First-principles data

Crystal & Space group & Theory & Spin moment per Cu atom [μ_B] \\
\hline
Rb2CuCl4 & Cmce & BEEF-vdW & 0.51 \\